Computed values

We ran r2SCAN+U on Gd3CuO6 (P-1) and found that its frequency of the lowest Γ-point optical mode is 73 cm^-1. When Li3Co3Ge6O16 (P21) is calculated with r2SCAN+U, the frequency of the lowest Γ-point optical mode is 105 cm^-1.